Q: What does rev-vdW-DF2 give for BiSb3O6 (Cm)?
A: The magnetic moment is 0.00 μB per formula unit.

Task: estimate the vdW-DF3-opt2 result for CdBiO2I (Cmc21).
Answer: magnetic moment 0.00 μB per formula unit

Q: What does r2SCAN+rVV10 give for CaSiP2 (I-42d)?
A: The magnetic moment is 0.00 μB per formula unit.

Task: estimate the r2SCAN result for K5Li3BaMgNi2As4S4 (P-1).
Answer: magnetic moment 0.00 μB per formula unit

Task: estimate the HSE06 result for V3GeO8 (Immm) (remark: another spin order may be lower).
Answer: magnetic moment 3.0 μB per formula unit

Q: What does r2SCAN give for GdOF (P4/nmm) (remark: other calculations of this phase find no net moment)?
A: The magnetic moment is 7.00 μB per formula unit.

Q: What does r2SCAN give for NpCuRbS3 (Cmcm)?
A: The magnetic moment is 3.0 μB per formula unit.

Q: What does r2SCAN give for Ba2Co3IrAs4 (C222) (remark: another spin order may be lower)?
A: The magnetic moment is 2.02 μB per formula unit.